Computed values

* tetragonal AlY4Sb5 (#87): HSE06 hybrid DFT DOS within ~0.2 eV of EF 0.210 states/eV per atom
* Al3GaS4Te2 (Cm): WC ΔHf -0.79 eV atom⁻¹